Computed values

With r2SCAN+rVV10, we obtain for BaCrSb in P4/nmm a unit-cell volume of 180.3 Å³, a number of atoms in the cell of 6 and a volume per atom of 30.05 Å³.